Compound; Symmetry; Theory; Worst-axis ρ_0λ [×10⁻¹⁶ Ω m²]
intermetallic Zr2TiNi; P4mm; r2SCAN; 15.8
intermetallic LaCu4Ga6; P-6m2; r2SCAN; 16.7